First-principles data

formula; space group; functional; result
monoclinic CsC₂O₂; C2/m; r²SCAN; "NN C–O separation 1.25 Å; NN Cs–O separation 3.05 Å"
orthorhombic AlZnRbAs₂; Cmme; r2SCAN+rVV10; "NN Zn–As separation 2.31 Å; NN Al–As separation 2.51 Å; NN Rb–As separation 3.57 Å"
monoclinic MoO₅Te; Cc; r²SCAN; "NN Mo–O separation 1.72 Å; NN Te–O separation 1.86 Å"
orthorhombic Ga₃FeMg₂; Cmcm; r²SCAN; "NN Fe–Ga separation 2.50 Å; NN Mg–Ga separation 2.85 Å"
orthorhombic MgVO₅As; P2₁2₁2₁; r²SCAN; "NN As–O separation 1.67 Å; NN V–O separation 1.87 Å; NN Mg–O separation 1.94 Å"
triclinic AgCeI₆; P1̄; r2SCAN+rVV10; "NN Ag–I separation 2.83 Å; NN Ce–I separation 2.96 Å"
orthorhombic PtNi₃; Imm2; r²SCAN; "shortest Ni–Ni bond length 2.53 Å; NN Ni–Pt separation 2.54 Å"
tetragonal TiNdNaO₄; P4/nmm; r²SCAN; "NN Ti–O separation 1.75 Å; NN Na–O separation 2.28 Å; NN Nd–O separation 2.33 Å"
monoclinic Ga₂CuMg₈; C2/m; r²SCAN; "NN Mg–Cu separation 2.68 Å; NN Mg–Ga separation 2.78 Å"
orthorhombic InAt₂; Pnna; r2SCAN+rVV10; NN In–At separation 2.83 Å
trigonal TiLaSbO₆; P312; r²SCAN; "NN Ti–O separation 1.97 Å; NN Sb–O separation 1.98 Å; NN La–O separation 2.46 Å"
P4O3S6; P21/m; r2SCAN+rVV10; "NN P–O separation 1.62 Å; NN P–S separation 1.89 Å"